Computed values

Formula; Symmetry; System; Theory; Remark; Result
cubic scandium(III) oxide; Ia-3; Zr-N pair (Zr_Sc–N_O); HSE06; "N_O–Zr_Sc(+5) has rearranged away from the named sites; N_O–Zr_Sc(+5) may not be converged"; total spin moment for q = +5 1 μ_B
GaN (gallium(III) nitride); -; N-site P (P_N); HSE06; -; "total spin moment for q = +1 1 μ_B; total spin moment for q = 0 0 μ_B"
4H-carborundum; -; Cl-Be pair (Cl_C–Be_Si); HSE06; -; "total spin moment for q = +1 0 μ_B; total spin moment for q = 0 1 μ_B; total spin moment for q = -1 0 μ_B"
ferroelectric orthorhombic hafnium dioxide; -; vacancy-Ti pair (V_Hf–Ti_Hf); HSE06; "Ti_Hf–v_Hf(-6) may not be converged; Ti_Hf–v_Hf can rearrange into a lower defect"; total spin moment for q = -6 2 μ_B
rutile germanium oxide; P4_2/mnm; H-As pair (H_i–As_Ge); HSE06; -; "total spin moment for q = +2 0 μ_B; total spin moment for q = 0 0 μ_B"
HfZrO4; Pc; Al on Zr's site next to Ta on Hf's site, an ordered alloy; HSE06; some electrons of Al_Zr–Ta_Hf(-4) may be the host's own; total spin moment for q = -4 0 μ_B
InGaZnO4 (indium gallium zinc oxide); P2/m; vacancy-Zn pair (V_In–Zn_Ga), an ordered alloy; HSE06; "the host may rearrange around Zn_Ga–v_In(-1); Zn_Ga–v_In can rearrange into a lower defect"; total spin moment for q = -1 1 μ_B
BN (boron nitride); F-43m; vacancy-C pair (V_B–C_N); HSE06; C_N–v_B can rearrange into a lower defect; "total spin moment for q = 0 2 μ_B; total spin moment for q = -1 1 μ_B; total spin moment for q = -2 0 μ_B"
rutile (titania); -; oxygen divacancy (V_O–V_O); HSE06; "sensitive to the host's soft mode; v_O–v_O(+4) may not be converged"; total spin moment for q = +4 0 μ_B
zinc-blende GaAs; F-43m; Cu on Ga's site next to interstitial Li; HSE06; -; "total spin moment for q = 0 1 μ_B; total spin moment for q = -1 0 μ_B"
quartz (silicon dioxide); P3_221; vacancy-Hf pair (V_Si–Hf_Si); HSE06; Hf_Si–v_Si can rearrange into a lower defect; total spin moment for q = 0 0 μ_B
wurtzite AlN; P63mc; Ca on Al's site next to Zn on Al's site; HSE06; -; "total spin moment for q = 0 2 μ_B; total spin moment for q = -1 1 μ_B; total spin moment for q = -2 0 μ_B"
InP (indium(III) phosphide); -; missing P atom (V_P); HSE06; -; "total spin moment for q = +3 0 μ_B; total spin moment for q = +1 0 μ_B; total spin moment for q = -1 0 μ_B"
MgO (magnesia); -; N-N pair (N_O–N_O); HSE06; N_O–N_O(+4) may not be converged; total spin moment for q = +4 0 μ_B
baddeleyite (zirconium oxide); -; H-La pair (H_i–La_Zr); HSE06; the host may rearrange around La_Zr–H_i(+2); total spin moment for q = +2 2 μ_B
fluorite calcium difluoride; -; F-O pair (F_i–O_F); HSE06; O_F–F_i(+2) has rearranged away from the named sites; total spin moment for q = +2 0 μ_B